Simulation summary

At the r²SCAN level, BaSb(PO4)2 (space group P-3) shows a quadrupole coupling size (Sb) of 33.9 MHz, a highest NQR line (Sb) of 10.2 MHz, a field gradient Vzz (P) of -2.53 ×10²¹ V/m² and a field gradient's asymmetry (P) of 0.00.

At the r2SCAN+rVV10 level, amorphous Si68B17Al9Ba6 oxynitride with 21% N (remark: a learned potential made the glass) shows a harmonic heat capacity (100 K) of 0.236 J/(g K), a harmonic heat capacity (150 K) of 0.370 J/(g K), a harmonic heat capacity (200 K) of 0.487 J/(g K), a harmonic heat capacity (250 K) of 0.587 J/(g K), a harmonic heat capacity (300 K) of 0.671 J/(g K) and a harmonic heat capacity (400 K) of 0.801 J/(g K).

According to r2SCAN+rVV10, VPt2S6 (space group P-1, #2) has a volume of 19.4 Å³/atom.

At the r²SCAN level, GaAuSr2 (space group Amm2, #38) shows a calculated band gap of 0.00 eV.

At the r²SCAN level, LaCuSiN (space group P4/nmm) shows a permittivity at 633 nm (ε1) of 4.6 and a permittivity at 633 nm (ε2) of 8.6.

At the r²SCAN level, Pt2NiGe3 (space group C2/m, #12) shows an electrons per atom (filled shells, Ge 4p) of 2.7 and a band centre from the Fermi level (filled shells, Ge 4p) of -4.15 eV.

According to r2SCAN+rVV10, monolayer HfSe2 on W(111) has a unrelaxed work of separation of 1.653 J/m², a spacing of 1.961 Å and a work function of the contact of 4.203 eV.

According to r²SCAN, BaRhIn2 (space group Cmcm) has a rms displacement at 298 K (Ba, a) of 0.119 Å, a rms displacement at 298 K (Ba, b) of 0.106 Å, a rms displacement at 298 K (Ba, c) of 0.110 Å, a rms displacement at 298 K (Rh, a) of 0.101 Å, a rms displacement at 298 K (Rh, b) of 0.115 Å and a rms displacement at 298 K (Rh, c) of 0.098 Å.

According to r2SCAN+rVV10, C2H3CuN4 (space group P21/c) has a mean Bader charge (Cu) of 0.67 e, a mean Bader charge (C) of 1.30 e, a mean Bader charge (N) of -1.06 e and a mean Bader charge (H) of 0.32 e.

According to r²SCAN, InHgCuTe2S (space group P1, #1) has a highest zone-centre vibration of the computed cell of 291.7 cm⁻¹ and an energy of mixing from CuHgInTe3 and CuHgInS3 in the Cm structure of 17.90 meV/atom.

At the r²SCAN level, In8Al2P8BiSb (space group Pm, #6) shows a density of 4.840 g/cm³, a mean distance to the nearest neighbour of 2.526 Å, a lattice constant a of 7.312 Å, a lattice constant b of 4.233 Å, a lattice constant c of 17.37 Å and a β of the conventional cell of 98.00 °.

At the HSE06 level, the H_i defect in ordered BaSe0.25S0.75 (space group Cmmm, #65) shows a transition level above valence band (+1/-1) of 2.04 eV and a transition level below conduction band (+1/-1) of 0.95 eV.